First-principles data

Task: estimate the r2SCAN+rVV10 and r2SCAN result for RbInTe2 (I4/mcm).
Answer: Fröhlich coupling constant α for electrons 0.759, polaronic binding energy of a conduction electron 14 meV, electron-polaron mass m_pol 0.35 m0, Fröhlich α (holes) 1.24, hole polaron binding energy 23 meV and polaron mass for holes 0.94 m0

Task: estimate the r2SCAN+rVV10 and r2SCAN result for Cs3BS3 (P2_1/c).
Answer: Fröhlich coupling constant α for electrons 5.50, polaronic binding energy of a conduction electron 122 meV and mean energy of the longitudinal polar phonons 20 meV

Q: What does r²SCAN give for baddeleyite-type NbON (P2_1/c)?
A: The Fröhlich coupling constant α for electrons is 1.03, the polaronic binding energy of a conduction electron is 91 meV, the Fröhlich α (holes) is 1.21, the hole polaron binding energy is 106 meV and the mean energy of the longitudinal polar phonons is 87 meV.

Q: What does r²SCAN give for SrZnPF (P4/nmm)?
A: The Fröhlich coupling constant α for electrons is 1.09, the polaronic binding energy of a conduction electron is 43 meV, the electron-polaron mass m_pol is 0.33 m0 and the mean energy of the longitudinal polar phonons is 39 meV.